First-principles data

At the r2SCAN+rVV10 level, Tl$_3$CeAc$_2$Se$_6$ [C2/m, #12] shows a total magnetic moment per formula unit of 1.00 μB.
According to HSE03, YCrAsS [P4/nmm, #129] has a total magnetic moment per formula unit of 0.00 μB.
According to HSE06+D3, BiTi6S13Cl [P1] has a total magnetic moment per formula unit of 0.00 μB.
At the PBEsol level, RuIr$_2$Co$_2$ [I4/mmm, #139] (remark: another spin order may be lower) shows a total magnetic moment per formula unit of 3.15 μB.
At the r2SCAN level, MgPt$_2$Zn$_4$ [P4$_2$/mnm, #136] shows a total magnetic moment per formula unit of 0.00 μB.
At the PBEsol level, YMnFeGe$_2$ [I$\bar{4}$m2, #119] (remark: other calculations of this phase find no net moment) shows a total magnetic moment per formula unit of 2.97 μB.
At the r2SCAN+rVV10 level, LaZrN$_2$ [R$\bar{3}$m, #166] shows a total magnetic moment per formula unit of 0.00 μB.
According to r2SCAN, FeCoNi [I4mm] has a total magnetic moment per formula unit of 5.25 μB.
At the r2SCAN+rVV10 level, BaAgTeF [P4/mmm, #123] shows a total magnetic moment per formula unit of 0.00 μB.
At the AM05 level, Fe$_3$Co$_2$Mn [P$\bar{3}$m1, #164] shows a total magnetic moment per formula unit of 12.58 μB.
At the BEEF-vdW level, A15 V$_3$Ge [Pm$\bar{3}$n, #223] shows a total magnetic moment per formula unit of 0.00 μB.
According to r2SCANh, Li$_5$TaMo$_5$Se$_8$ [P1, #1] has a total magnetic moment per formula unit of 0.00 μB.
At the PBE level, LaSCl [Pnma, #62] shows a total magnetic moment per formula unit of 0.00 μB.
According to PBE, Y$_3$Fe$_2$ [P6$_3$/m, #176] (remark: another spin order may be lower) has a total magnetic moment per formula unit of 0.52 μB.
According to vdW-DF-cx, cubic Fe$_3$O$_4$ (remark: not the ground state) has a total magnetic moment per formula unit of 12.97 μB.
According to PBE, CdMnO$_3$ [R$\bar{3}$, #148] has a total magnetic moment per formula unit of 0.00 μB.
At the r2SCAN+U level, La$_2$CoSnO$_6$ [P2$_1$/c, #14] shows a total magnetic moment per formula unit of 0.00 μB.
At the PBE level, W$_3$Al [P4/mmm, #123] shows a total magnetic moment per formula unit of 0.00 μB.
At the optB88-vdW level, MnCo$_2$In [Fm$\bar{3}$m, #225] (remark: other calculations of this phase find no net moment) shows a total magnetic moment per formula unit of 4.33 μB.
According to r2SCAN, FeCo4 [R-3m] has a total magnetic moment per formula unit of 10.25 μB.
At the PBEsol level, YZrBi [I4/mmm, #139] shows a total magnetic moment per formula unit of 0.00 μB.
According to r2SCAN+rVV10, Gd$_2$TeSe$_2$ [Immm, #71] has a total magnetic moment per formula unit of 0.00 μB.
At the r2SCAN level, Na2NiCr3O8 [R-3m] (remark: another spin order may be lower) shows a total magnetic moment per formula unit of 8.01 μB.
According to r2SCAN, MgBeAlNbN$_4$ [Pc, #7] has a total magnetic moment per formula unit of 0.00 μB.
According to r2SCAN, MoReOsAl [F$\bar{4}$3m, #216] has a total magnetic moment per formula unit of 0.00 μB.
According to RPBE, La$_2$VAlO$_6$ [P4/mmm, #123] (remark: another spin order may be lower) has a total magnetic moment per formula unit of 1.89 μB.
At the r2SCAN level, Mg$_3$AsN [Ibca, #73] shows a total magnetic moment per formula unit of 0.00 μB.
At the r2SCAN level, Mn$_3$FeNi$_2$ [P4/mmm, #123] (remark: another spin order may be lower) shows a total magnetic moment per formula unit of 15.01 μB.
At the PBE+U level, AgFeCo$_4$O$_8$ [R3m, #160] (remark: another spin order may be lower) shows a total magnetic moment per formula unit of 0.99 μB.
At the TPSS level, NdRuO3 [Pm-3m] (remark: another spin order may be lower) shows a total magnetic moment per formula unit of 1.98 μB.
According to r2SCAN+rVV10, Cu$_2$GeTe$_3$ [Cc, #9] has a total magnetic moment per formula unit of 0.00 μB.
According to r2SCAN+rVV10, CsMnScSe$_3$ [Cmcm, #63] has a total magnetic moment per formula unit of 0.00 μB.